DFT results

VNi4Al (C2/m, #12) by r²SCAN -> energy above the convex hull 66 meV per atom, cohesive energy (E_coh) 4.79 eV per atom, N(EF) 0.71 per eV per atom, bare Sommerfeld coefficient 10.02 mJ/(mol K²), mass per unit volume 7.73 g/cm³